DFT results

Within optB88-vdW, CsSiS3 (P-1) is found to have a volume of the unit cell (10 atoms) of 281.7 Å³ and a volume per atom of 28.17 Å³.